First-principles data

DFT-r2SCAN run on yttrium magnesium carbide (Y3MgC4) in Immm finished: real part of the dielectric function at 633 nm = -0.74, imaginary part of the dielectric constant at a wavelength of 633 nm = 12
DFT-r2SCAN run on strontium gold silicide (Sr2Au5Si3) in Ibam finished: real part of the dielectric function at 633 nm = -7.8, imaginary part of the dielectric constant at a wavelength of 633 nm = 16
DFT-r2SCAN run on lanthanum rhodium iridium boride (La2Rh3Ir2B4) in Fmmm finished: real part of the dielectric function at 633 nm = 5.1, imaginary part of the dielectric constant at a wavelength of 633 nm = 19
r2SCAN+rVV10 run on bismuth antimonide in Imm2 finished: real part of the dielectric function at 633 nm = -17, imaginary part of the dielectric constant at a wavelength of 633 nm = 49
DFT-r2SCAN run on intermetallic NiIr2Zn in Cm finished: real part of the dielectric function at 633 nm = -5.5, imaginary part of the dielectric constant at a wavelength of 633 nm = 33
DFT-r2SCAN run on intermetallic HfAgAu6 in C2/m finished: real part of the dielectric function at 633 nm = -2.5, imaginary part of the dielectric constant at a wavelength of 633 nm = 18
DFT-r2SCAN run on strontium ruthenium gallium boride (SrRu2Ga2B) in P4/mmm finished: real part of the dielectric function at 633 nm = 7.8, imaginary part of the dielectric constant at a wavelength of 633 nm = 11
DFT-r2SCAN run on YMg4Zn2 in P42/mnm finished: real part of the dielectric function at 633 nm = -18, imaginary part of the dielectric constant at a wavelength of 633 nm = 18
r2SCAN+rVV10 run on intermetallic Ba2AgBi3 in Pmm2 finished: real part of the dielectric function at 633 nm = 7.5, imaginary part of the dielectric constant at a wavelength of 633 nm = 17
DFT-r2SCAN run on Zr3RhPt2Zn2Al in Amm2 finished: real part of the dielectric function at 633 nm = 8.8, imaginary part of the dielectric constant at a wavelength of 633 nm = 25
DFT-r2SCAN run on intermetallic SrPdZnGa2 in I-4m2 finished: real part of the dielectric function at 633 nm = -7.6, imaginary part of the dielectric constant at a wavelength of 633 nm = 15
DFT-r2SCAN run on Mg4HfIn7 in P-3m1 finished: real part of the dielectric function at 633 nm = -29, imaginary part of the dielectric constant at a wavelength of 633 nm = 32
DFT-r2SCAN run on intermetallic RhCu5 in Cmmm finished: real part of the dielectric function at 633 nm = -12, imaginary part of the dielectric constant at a wavelength of 633 nm = 22
DFT-r2SCAN run on intermetallic NiPd2Sn4 in C2/m finished: real part of the dielectric function at 633 nm = -3.1, imaginary part of the dielectric constant at a wavelength of 633 nm = 24
DFT-r2SCAN run on intermetallic Y5Pd4Zn in P4/mmm finished: real part of the dielectric function at 633 nm = -5.5, imaginary part of the dielectric constant at a wavelength of 633 nm = 9.0
DFT-r2SCAN run on TaRuSi in Pnma finished: real part of the dielectric function at 633 nm = 7.8, imaginary part of the dielectric constant at a wavelength of 633 nm = 24